First-principles data

1. RbAsSe$_3$ [P2$_1$]: r2SCAN+rVV10 unit cell volume (Z = 2) 311.0 Å³
2. RbKMgSnTe$_4$ [P4$_2$22]: DFT (PBEsol) unit cell volume (Z = 2) 525.8 Å³
3. HfSnGe$_2$O$_8$ [Cm]: MACE-MPA-0 (machine-learned potential) unit cell volume 300.4 Å³, number of formula units Z 2, volume per atom 12.52 Å³
4. GaNbF$_6$ [Fm-3m]: DFT (PBEsol) unit cell volume (Z = 4) 717.0 Å³
5. Mg30FeSnO32 [P4/mmm]: r2SCAN+U unit cell volume 615.0 Å³, number of atoms in the cell 64
6. TiFe$_2$Pd [P4mm]: EAM (force field) (remark: doubtful: it relaxed to a cell whose proportions differ from the given one's by over 8%) unit cell volume 54.62 Å³, number of formula units Z 1
7. CsNdS$_4$ [P4/nbm]: r2SCAN+rVV10 unit cell volume (Z = 2) 319.3 Å³
8. ZrV$_2$Ga$_4$ [I4/mmm]: HSE06 hybrid DFT unit cell volume 213.0 Å³, number of atoms in the cell 14
9. HCrO2 [Pnma]: r2SCAN meta-GGA unit cell volume (16 atoms) 130.2 Å³
10. CoSn$_2$ (cobalt distannide) [Fm-3m]: r2SCAN meta-GGA unit cell volume (12 atoms) 231.6 Å³
11. GaAlSb$_2$ [P-4m2]: DFT (PBE) unit cell volume 121.3 Å³, number of atoms in the cell 4
12. Ge$_2$Si$_5$C [P3m1]: r2SCAN meta-GGA unit cell volume (8 atoms) 145.2 Å³, volume per atom 18.15 Å³
13. SrFCl [P4/nmm]: SevenNet-l3i5 (machine-learned potential) unit cell volume (6 atoms) 122.7 Å³
14. BaRh$_4$B [P6/mmm]: r2SCAN meta-GGA unit cell volume (12 atoms) 195.7 Å³, volume per atom 16.31 Å³
15. In3Ga5C6 [Pm]: r2SCAN meta-GGA unit cell volume 203.2 Å³, number of formula units Z 1
16. GeSn$_4$C [Cm]: DFT (PBEsol) unit cell volume 304.6 Å³, number of atoms in the cell 12
17. Hg$_4$S$_2$SeTe [Pmmm]: r2SCAN meta-GGA unit cell volume 189.7 Å³, number of formula units Z 1, volume per atom 23.71 Å³
18. Ge$_2$S$_3$H$_2$ [R-3]: rev-vdW-DF2 unit cell volume (hexagonal axes) 1727 Å³, number of atoms in the cell 84
19. Tl$_6$SI$_4$ [P4/mnc]: OFR2 unit cell volume 797.9 Å³, number of atoms in the cell 22
20. BaTaO$_3$ [Pm-3m]: r2SCAN meta-GGA unit cell volume 69.18 Å³, number of atoms in the cell 5
21. AgMg$_2$GaSe$_4$ [Pmn2$_1$]: r2SCAN meta-GGA unit cell volume (Z = 2) 410.6 Å³
22. TiCoRhSi [Cmmm]: r2SCAN meta-GGA unit cell volume 403.3 Å³, number of formula units Z 8, volume per atom 12.60 Å³
23. NiHI [P6$_3$/mmc]: SevenNet-0 (machine-learned potential) (remark: doubtful: it relaxed to a cell whose proportions differ from the given one's by over 8%) unit cell volume 103.7 Å³, number of atoms in the cell 6, volume per atom 17.28 Å³
24. SrCdYTaO$_6$ [F-43m]: HSE06 hybrid DFT unit cell volume (40 atoms) 556.3 Å³